DFT results

KPdI3 [#10] by r2SCAN => cell volume V 442.7 Å³, number of atoms in the cell 10
Na2Cu(SeO4)2 [#2] by r2SCAN => cell volume V (Z = 1) 186.2 Å³
VCo2Ni6Si2 [#71] by r2SCAN => cell volume V (22 atoms) 243.3 Å³, volume per atom 11.06 Å³
hafnium tin carbide MAX phase by PBEsol => cell volume V 135.4 Å³, number of atoms in the cell 8
AgGaSiSe4 [#17] by r2SCAN => cell volume V (Z = 2) 358.0 Å³
strontium zirconate (SrZrO3) [#148] by PET-OMat-S (machine-learned potential) => cell volume V (hexagonal axes, 30 atoms) 459.1 Å³
La7Ir3 [#186] by r2SCAN => cell volume V 591.2 Å³, number of formula units Z 2
ScRhPtSn [#119] by HSE06 => cell volume V 133.9 Å³, number of formula units Z 2
K2CdPbO4 [P2/m] by mBEEF => cell volume V (8 atoms) 126.7 Å³
βII-lithium orthovanadate by RPBE => cell volume V (16 atoms) 185.1 Å³, volume per atom 11.57 Å³
monoclinic gallium(III) sulfide [#9] by HSE06 => cell volume V 442.8 Å³, number of formula units Z 4, volume per atom 22.14 Å³
Y3CS2 [Immm] by r2SCAN => cell volume V (Z = 2) 237.0 Å³